Calculations on La6InSn3 in Pmm2 with DFT-r2SCAN (remark: doubtful: it relaxed to a cell whose proportions differ from the given one's by over 8%) yield a volume of the unit cell (Z = 1) of 334.3 Å³ and a volume per atom of 33.43 Å³.
With DFT (LDA), we obtain for Au3TaTe4 in P-43m a volume of the unit cell (8 atoms) of 229.7 Å³ and a volume per atom of 28.72 Å³.
Calculations on MgZnSb2O7 in C2 with DFT-r2SCAN yield a volume of the unit cell of 303.6 Å³ and a number of formula units Z of 2.
With DFT-HSE06, we obtain for TaPt2Al5 in I4/mmm a volume of the unit cell of 245.2 Å³ and a number of atoms in the cell of 16.
Calculations on SrSbP in P4/nmm with DFT (LDA) yield a volume of the unit cell of 163.2 Å³ and a number of atoms in the cell of 6.
Calculations on cubic perovskite BaMoO3 with DFT-PBE yield a volume of the unit cell of 67.21 Å³, a number of atoms in the cell of 5 and a volume per atom of 13.44 Å³.
Calculations on CaScTaIr2 in I-4m2 with PET-MAD-S 1.6 (machine-learned potential) yield a volume of the unit cell (Z = 2) of 209.7 Å³.
Calculations on AgAuSn in I4mm with optB88-vdW yield a volume of the unit cell (6 atoms) of 127.3 Å³.
Calculations on PtVO4 in Cmmm with r²SCAN+U yield a volume of the unit cell (12 atoms) of 124.3 Å³ and a volume per atom of 10.36 Å³.
With DFT-r2SCAN, we obtain for scandium(III) selenide (Sc2Se3) in R-3c a volume of the unit cell (hexagonal axes) of 728.4 Å³ and a number of atoms in the cell of 30.
Calculations on AgIrS2 in P-3m1 with DFT-r2SCAN yield a volume of the unit cell of 70.12 Å³ and a number of formula units Z of 1.
With r²SCAN+rVV10, we obtain for LaCe3Se4 in Cmmm a volume of the unit cell of 438.2 Å³, a number of atoms in the cell of 16 and a volume per atom of 27.39 Å³.
With DFT-PBEsol, we obtain for TiMoAl2 in Pmmm a volume of the unit cell (Z = 1) of 60.98 Å³ and a volume per atom of 15.24 Å³.
Calculations on MoPt3Si5 in P3m1 with DFT-r2SCAN yield a volume of the unit cell (9 atoms) of 146.3 Å³.
Calculations on Ca6In2O in Fm-3m with r²SCAN+D3(BJ)-ATM yield a volume of the unit cell of 969.4 Å³ and a number of formula units Z of 4.
Calculations on Cs2AlAs3O12 in R-3m with DFT-r2SCAN yield a volume of the unit cell (hexagonal axes, 54 atoms) of 687.4 Å³ and a volume per atom of 12.73 Å³.
Calculations on Co3Ni2AgAl15 in Cm with EAM (force field) (remark: doubtful: it relaxed to a cell whose proportions differ from the given one's by over 8%) yield a volume of the unit cell (42 atoms) of 643.4 Å³ and a volume per atom of 15.32 Å³.
With DFT-PBEsol, we obtain for cubic diamond (carbon) a volume of the unit cell of 44.88 Å³ and a number of atoms in the cell of 8.
Calculations on Ba2ZrSnO6 in P4/mmm with SCAN yield a volume of the unit cell of 144.7 Å³ and a number of formula units Z of 1.
With DFT-HSE06, we obtain for W3MoN4 in P-6m2 a volume of the unit cell of 80.05 Å³, a number of formula units Z of 1 and a volume per atom of 10.01 Å³.
Calculations on Y2MgTe4 in Pnma with r²SCAN+rVV10 yield a volume of the unit cell of 967.1 Å³ and a number of formula units Z of 4.
With optPBE-vdW, we obtain for LaNi2Ga2 in I4/mmm a volume of the unit cell of 181.1 Å³ and a number of atoms in the cell of 10.
With DFT-r2SCAN, we obtain for Sc3Ti3N5 in P21/m a volume of the unit cell (22 atoms) of 249.5 Å³.
With DFT-r2SCAN, we obtain for ordered K1.5Na0.5AmO3 in C2/c a volume of the unit cell (48 atoms) of 778.1 Å³.